Calculated properties

r²SCAN+rVV10 run on rhombohedral NaVWO6 [No. 146] finished: volume of the unit cell (hexagonal axes, Z = 3) = 317.8 Å³
r2SCAN run on Fe2SiSe4 [Pnma] finished: unit cell volume = 596.1 Å³, number of atoms in the cell = 28
r2SCAN run on TiHfSi2 [Pmc21] finished: unit-cell volume = 127.4 Å³, number of formula units Z = 2
PET-OMAD-S (machine-learned potential) run on orthorhombic Ta3Pt5 [No. 65] finished: unit cell volume = 250.8 Å³, number of formula units Z = 2
PBEsol run on triclinic Mg4AlGa3As4O4 [No. 1] finished: unit-cell volume = 267.6 Å³, number of formula units Z = 1, volume per atom = 16.72 Å³
LDA run on tetragonal NaAlZrO4 [No. 82] finished: cell volume = 219.3 Å³, number of atoms in the cell = 14
PET-OMAD-S (machine-learned potential) run on hexagonal SiGe2C [No. 187] finished: unit cell volume (Z = 2) = 123.5 Å³, volume per atom = 15.44 Å³
PBEsol run on Li6As2O6SeS [R3] finished: unit-cell volume (hexagonal axes, 48 atoms) = 692.6 Å³
PBEsol run on hexagonal TaRuN2 [No. 187] finished: volume of the conventional unit cell (Z = 1) = 41.49 Å³, volume per atom = 10.37 Å³
HSE12s run on orthorhombic MoOs3 [No. 59] finished: cell volume (8 atoms) = 112.3 Å³, volume per atom = 14.04 Å³
PBEsol run on monoclinic LaCoN3 [No. 12] finished: unit-cell volume = 306.7 Å³, number of formula units Z = 4
r2SCAN run on trigonal KY2AgO4 [No. 164] finished: volume of the unit cell (Z = 1) = 130.0 Å³
MACE-MPA-0 (machine-learned potential) run on hexagonal CoAg [No. 194] finished: cell volume V = 58.81 Å³, number of atoms in the cell = 4
PET-OMAD-S (machine-learned potential) run on orthorhombic silicon(IV) oxide [No. 33] finished: unit-cell volume = 182.2 Å³, number of formula units Z = 4
PET-OMat-S (machine-learned potential) run on orthorhombic ZrIrSi2 [No. 31] finished: unit-cell volume (8 atoms) = 124.2 Å³, volume per atom = 15.52 Å³
PBEsol run on tetragonal K2PdH4 [No. 139] finished: volume of the conventional unit cell (Z = 2) = 251.1 Å³